DFT results

DFT (r2SCAN) predicts that Cu2ZnSiTe3S (space group Cm) has a vibrational free energy (50 K) of 30 meV/atom, a vibrational free energy (100 K) of 25 meV/atom, a vibrational free energy (200 K) of 3 meV/atom, a vibrational free energy (298 K) of -30 meV/atom, a vibrational free energy (600 K) of -172 meV/atom and a vibrational free energy (1000 K) of -421 meV/atom.

r2SCAN+SOC gives electrons in WMo3Te2S6 (space group P-6m2) (remark: The undoped crystal's own electrons and holes change the coefficient by 10 μV/K or more up to 10²⁰ per cm³ at 300 K, up to 10²⁰ at 600 K and up to 10²¹ at 900 K, and the second set's often at heavier doping and lower temperature too. Those values, of which some even have their sign reversed, hang on the overlap, and on giving electrons and holes the same relaxation time. r2SCAN can close a real gap) a highest power factor over relaxation time (300 K) of 2.7 ×10¹⁰ W/(m K² s), a highest power factor over relaxation time (600 K) of 8.8 ×10¹⁰ W/(m K² s) and a highest power factor over relaxation time (900 K) of 15 ×10¹⁰ W/(m K² s).

PET-OMat-S (machine-learned potential) predicts that tetragonal ScSnTe (space group P4/nmm) (at 2 GPa) has a volume of 24 Å³/atom.

r2SCAN0 gives monoclinic Sn2Ge2SeTe3 (space group Pm) (+1.6% uniaxial deformation along [010]) a calculated smallest direct gap of 1.535 eV.

DFT (r2SCAN) gives Y6NiRh5 (space group Cmmm) a plasma frequency of 3.86 eV, a rms Fermi velocity of 4.91 ×10⁵ m/s, a resistivity times mean free path of 18.7 ×10⁻¹⁶ Ω m², a lowest plasma frequency of 3.50 eV, a highest plasma frequency of 4.10 eV and a resistivity times mean free path along best axis of 17.6 ×10⁻¹⁶ Ω m².

DFT (r2SCAN) gives a configurationally random alloy of La2Sn0.2Zr1.8O7 (space group Fd-3m) a mixing energy of 0.5 meV/atom, an interaction parameter of 0.029 eV per shared site, a density of 6.08 g/cm³ and a volume above Vegard's law of 0.0 %.

r2SCAN+rVV10 predicts that cubic TiW (100) [bcc (100)] on top of tetragonal KAlF4 (001) has a shortest distance across of 3.26 Å and an interface dipole of 1.17 eV.

r2SCAN+rVV10 gives SrTb2S4 (space group Pnma) a volume of 24 Å³/atom.